Simulation summary

Cmcm YGe(001) on Fd-3m C(110), fit 3; r2SCAN+rVV10; d_min (film–substrate): 2.09 Å
amorphous Ti49Zr37Hf14 oxide; r2SCAN+rVV10 (remark: a learned potential made the glass); density (d): 5.453 g cm⁻³; Young's modulus (Y): 132.759 GPa; cation coordination number (mean): 6.200; bond length (mean): 2.050 Å; formation energy per atom: -3.496 eV per atom
GdNbO4 (C2/c), +1% biaxial strain in the (001) plane; DFT-HSE06; largest on-site spin moment: 6.943 μ_B
RbBrCl2 (R-3m); vdW-DF2; lowest q = 0 optical phonon frequency ν_opt (minus sign if imaginary): 63.25 cm⁻¹